First-principles data

Crystal & Space group & Functional & Result \\
\hline
K$_2$Ru$_3$BeP$_4$ & C222, orthorhombic & r2SCAN+rVV10 & conventional cell volume 389.0 Å³; number of formula units Z 2; volume per atom 19.45 Å³ \\
aluminum antimonide (AlSb) & F-43m, cubic & PBE+D3 & conventional cell volume (Z = 4) 238.2 Å³ \\
chalcopyrite CdSiAs2 & I-42d & DFT (PBEsol) & conventional cell volume (16 atoms) 378.4 Å³ \\
cupric bromide (CuBr$_2$) & C2/m, monoclinic & r2SCAN+rVV10 & conventional cell volume (6 atoms) 150.4 Å³; volume per atom 25.07 Å³ \\
magnesia (MgO) & Fm-3m, cubic & DFT-LDA & conventional cell volume (8 atoms) 72.18 Å³; volume per atom 9.023 Å³ \\
SbGaP$_2$ & P-4m2, tetragonal & PET-MAD-S 1.6 (machine-learned potential) & conventional cell volume (4 atoms) 98.89 Å³ \\
Zr2Co3Ga & P63/mmc & r2SCAN meta-GGA & conventional cell volume (Z = 2) 176.3 Å³; volume per atom 14.69 Å³ \\
Ti$_3$Ir$_2$CuGaAl$_2$ & Amm2, orthorhombic & r2SCAN+SOC & conventional cell volume 266.2 Å³; number of atoms in the cell 18 \\
schafarzikite-type MgSb$_2$O$_4$ & - & r2SCAN meta-GGA & conventional cell volume 430.9 Å³; number of formula units Z 4 \\
Dy$_2$MoO$_5$ & P4/m, tetragonal & r2SCAN meta-GGA & conventional cell volume (64 atoms) 838.4 Å³ \\
CdZnGe2O4 & Cm & rev-vdW-DF2 & conventional cell volume 204.5 Å³; number of formula units Z 2 \\
CaRhNi & Imma, orthorhombic & MS0 & conventional cell volume 195.8 Å³; number of formula units Z 4 \\
Ce$_2$N$_2$Te & P-3m1, trigonal & PET-OMat-S (machine-learned potential) & conventional cell volume 102.3 Å³; number of formula units Z 1 \\
Cs$_3$KHg$_2$H$_8$ & P-3m1, trigonal & r2SCAN meta-GGA & conventional cell volume (14 atoms) 318.5 Å³ \\
SnGeS2 & P4/mmm & PET-OMat-S (machine-learned potential) & conventional cell volume 90.69 Å³; number of formula units Z 1 \\
MgRu2Ge2 & I4/mmm & N12 & conventional cell volume 166.1 Å³; number of atoms in the cell 10 \\